First-principles data

## eta-phase (Nb$_3$Ni$_2$Si)
r²SCAN results
temperature coefficient of resistance (TCR) at 300 K: 0.36 % per K
77 K resistivity: 41 uOhm cm
resistivity of a 8 nm nanowire along the most favorable of the three axes at 300 K: 270 uOhm cm
300 K current-weighted mean free path of conduction electrons: 1.3 nm
τ$_{Drude}$ (300 K): 7.4 fs
electronic thermal conductivity κ$_e$ at 300 K estimated using the Wiedemann-Franz law: 3.0 W/m-K

## Ta$_5$Ge$_3$ [I4/mcm]
r²SCAN results
temperature coefficient of resistance (TCR) at 300 K: 0.36 % per K
77 K resistivity: 5.6 uOhm cm
resistivity of a 8 nm nanowire along the most favorable of the three axes at 300 K: 48 uOhm cm
300 K current-weighted mean free path of conduction electrons: 5.6 nm
τ$_{Drude}$ (300 K): 9.2 fs
electronic thermal conductivity κ$_e$ at 300 K estimated using the Wiedemann-Franz law: 22 W/m-K

## ordered TiGe$_{0.5}$Si$_{1.5}$ [Pmmn]
r²SCAN results
temperature coefficient of resistance (TCR) at 300 K: 0.43 % per K
77 K resistivity: 1.4 uOhm cm
resistivity of a 8 nm nanowire along the most favorable of the three axes at 300 K: 33 uOhm cm
300 K current-weighted mean free path of conduction electrons: 14 nm
τ$_{Drude}$ (300 K): 28 fs
electronic thermal conductivity κ$_e$ at 300 K estimated using the Wiedemann-Franz law: 38 W/m-K

## Nb$_3$Ru [Pm-3n]
r²SCAN results
temperature coefficient of resistance (TCR) at 300 K: 0.37 % per K
77 K resistivity: 3.6 uOhm cm
resistivity of a 8 nm nanowire along the most favorable of the three axes at 300 K: 35 uOhm cm
300 K current-weighted mean free path of conduction electrons: 4.3 nm
τ$_{Drude}$ (300 K): 7.8 fs
electronic thermal conductivity κ$_e$ at 300 K estimated using the Wiedemann-Franz law: 27 W/m-K

## Hf$_3$In [Pm-3m]
PBEsol + spin-orbit coupling results
temperature coefficient of resistance (TCR) at 300 K: 0.35 % per K
77 K resistivity: 6.1 uOhm cm
resistivity of a 8 nm nanowire along the most favorable of the three axes at 300 K: 49 uOhm cm
300 K current-weighted mean free path of conduction electrons: 4.9 nm
τ$_{Drude}$ (300 K): 12 fs
electronic thermal conductivity κ$_e$ at 300 K estimated using the Wiedemann-Franz law: 23 W/m-K

## L21 YAu$_2$In
r²SCAN results
temperature coefficient of resistance (TCR) at 300 K: 0.34 % per K
77 K resistivity: 4.8 uOhm cm
resistivity of a 8 nm nanowire along the most favorable of the three axes at 300 K: 33 uOhm cm
300 K current-weighted mean free path of conduction electrons: 5.9 nm
τ$_{Drude}$ (300 K): 5.7 fs
electronic thermal conductivity κ$_e$ at 300 K estimated using the Wiedemann-Franz law: 35 W/m-K